Computed values

| formula | space group | functional | result |
|---|---|---|---|
| Al3GaO6 | R3 | DFT (PBE) | unit cell volume (hexagonal axes, 30 atoms) 271.0 Å³ |
| ordered ZnS0.5Se0.5 | No. 156 | Stillinger-Weber (force field) | unit cell volume 85.70 Å³; number of atoms in the cell 4 |
| BiTaLi6O8 | No. 42 | HSE06 hybrid DFT | volume of the unit cell (Z = 8) 1246 Å³ |
| 3R-CaSi2 | No. 166 | r2SCAN meta-GGA | unit cell volume (hexagonal axes, Z = 3) 201.7 Å³ |
| BaAg2GeSe2S2 | C2 | r²SCAN+rVV10 | volume of the unit cell 397.1 Å³; number of atoms in the cell 16 |
| TaRb3Te4 | No. 217 | r2SCAN meta-GGA | cell volume V (16 atoms) 698.4 Å³; volume per atom 43.65 Å³ |
| Sn3ZrS8 | No. 6 | rev-vdW-DF2 | unit-cell volume 276.9 Å³; number of formula units Z 1; volume per atom 23.07 Å³ |
| SrGeBr6 | No. 225 | HISS | unit-cell volume 1321 Å³; number of atoms in the cell 32 |
| YPd4Cu6Au2 | Immm | r2SCAN meta-GGA | volume of the unit cell (Z = 2) 379.9 Å³ |
| Hf2Fe3Co | P63/mmc | r2SCAN meta-GGA | cell volume 172.7 Å³; number of formula units Z 2 |
| AlGa5P6 | No. 6 | GFN1-xTB (tight binding) | unit cell volume (Z = 1) 267.8 Å³; volume per atom 22.32 Å³ |
| CeOs4P12 | Im-3 | MS2 | volume of the unit cell 521.2 Å³; number of formula units Z 2 |
| AlAuTe2 | No. 8 | PET-MAD-S 1.6 (machine-learned potential) | volume of the conventional unit cell 245.6 Å³; number of formula units Z 2 |
| Mg4CuO5 | I4/m | PBE+D3(BJ) | conventional cell volume 192.5 Å³; number of atoms in the cell 20; volume per atom 9.625 Å³ |
| WNbC | No. 129 | DFT (PBEsol) | volume of the conventional unit cell 77.22 Å³; number of atoms in the cell 6 |
| MgSO4 | No. 82 | r2SCAN meta-GGA | unit cell volume (12 atoms) 204.6 Å³; volume per atom 17.05 Å³ |
| In2CuAgS2Te2 | No. 5 | optPBE-vdW | cell volume V 454.1 Å³; number of atoms in the cell 16 |
| Cu26Na3 | No. 11 | r²SCAN+rVV10 | volume of the unit cell 789.4 Å³; number of atoms in the cell 58 |
| Ba2ZnSeO6 | Fm-3m | DFT (PBEsol) | unit cell volume 503.8 Å³; number of atoms in the cell 40 |
| M'-TaYO4 | No. 13 | HSE06 hybrid DFT | cell volume 147.1 Å³; number of formula units Z 2 |
| Zr2SnBaO6 | No. 123 | MACE-MPA-0 (machine-learned potential) | cell volume (10 atoms) 150.8 Å³; volume per atom 15.08 Å³ |
| GaZn3Cu4 | No. 229 | r2SCAN meta-GGA | unit cell volume (16 atoms) 201.0 Å³; volume per atom 12.56 Å³ |
| Mg2Ca3As2S2 | No. 164 | r2SCAN meta-GGA | unit cell volume (Z = 6) 1258 Å³ |
| Sc3LaSi3 | No. 2 | r2SCAN meta-GGA | cell volume (Z = 10) 1483 Å³ |